According to r2SCAN meta-GGA, Sc4BiSbN (Cmcm) has a shear modulus of 43.6 GPa, a Young's modulus of 112 GPa, a Poisson ratio of 0.28, a density of 6.05 g/cm³, a hydrostatic bulk modulus of 85.9 GPa and a universal anisotropy index of 1.0.

According to DFT (PBEsol), Co24Pt5 (I-43m) has a shear modulus of 81 GPa and a Young's modulus of 218 GPa.

At the r2SCAN+rVV10 level, ordered MgSn0.5Si0.5N2 (I-42m) shows a shear modulus of 86 GPa and a Young's modulus of 220 GPa.

At the r2SCAN meta-GGA level, NbMnGaC (P-3m1) shows a shear modulus of 106 GPa, a Young's modulus of 261 GPa, a Poisson ratio of 0.24, a density of 7.33 g/cm³, a hydrostatic bulk modulus of 164 GPa and a universal anisotropy index of 0.15.